Computed values

beta-KrF2 (P42/mnm) was studied in HSE06+BSE, where its E$_B$ of the lowest-lying direct exciton equals 4.533 eV and its first bright exciton energy E$_X$ equals 4.258 eV.